Simulation summary

Q: What does r²SCAN+U+rVV10 give for CuNiF₂ (R3̄m, No. 166) (remark: has imaginary modes; may be too low, without LO-TO splitting)?
A: The high-frequency edge of the phonon DOS is 491 cm⁻¹.

Task: estimate the r²SCAN+U shifted to the HSE06 gap result for V4O7F5 (P1).
Answer: RI (long-wavelength limit) 2.12, high-frequency relative permittivity 4.47, RI at 589 nm 2.23, static electronic birefringence 0.264, optical anisotropy Δn (589 nm) 0.310 and optical absorption edge at 1 μm⁻¹ (direct transitions only) 2.37 eV

Q: What does r²SCAN give for Sr₂AuZn₂ (C2/m, No. 12)?
A: The unscreened plasma energy of the conduction electrons is 3.30 eV, the lowest principal unscreened plasma frequency is 2.45 eV, the lowest-energy plasmon is 8.99 eV, the quasi-static Q_LSPR (−ε1/ε2) at 633 nm is 1.2, the percentage of solar radiation absorbed by an opaque slab is 30 % and the visible light transmission (VLT) through a 10 nm film is 45 %.

Task: estimate the r²SCAN with HSE06's shift result for amorphous Al53B47 oxynitride with 15% N (remark: a learned potential made the glass).
Answer: calculated E_Tauc 5.900 eV and refractive index at a wavelength of 633 nm 1.654